DFT results

AgIn3 (P4/mmm); DFT-HSE06; volume of the unit cell: 94.52 Å³; number of formula units Z: 1
PbCu2O2 (C2/c); DFT-PBEsol; volume of the unit cell: 291.6 Å³; number of atoms in the cell: 20
La2Co4InGe3 (P-4m2); DFT-r2SCAN; volume of the conventional unit cell: 184.0 Å³; number of formula units Z: 1
Cu2MgSiTe4 (I-42m); PET-OMat-S (machine-learned potential); unit cell volume (16 atoms): 453.7 Å³
Sn2STe (P4/mmm); DFT-PBE; unit cell volume: 117.3 Å³; number of atoms in the cell: 4
SrCaSn2O6 (Imm2); DFT (LDA); unit cell volume (20 atoms): 250.3 Å³
Sn2SeS (C2/m); DFT-HSE06; unit-cell volume (16 atoms): 413.7 Å³; volume per atom: 25.86 Å³
Au3Ag3Bi2 (Pmm2); DFT-PBEsol; conventional cell volume: 163.1 Å³; number of formula units Z: 1
LiBaAs (P-6m2); r2SCAN+rVV10; unit-cell volume: 80.37 Å³; number of atoms in the cell: 3
NbMnAuSnSi (P2_1/m); DFT-r2SCAN; cell volume V (10 atoms): 173.8 Å³
AgSrN (P4_2/mmc); PET-MAD-S 1.6 (machine-learned potential); conventional cell volume: 118.4 Å³; number of formula units Z: 2; volume per atom: 19.74 Å³
Mn4SiGe3 (R3); DFT-PBEsol; cell volume (hexagonal axes): 291.3 Å³; number of atoms in the cell: 24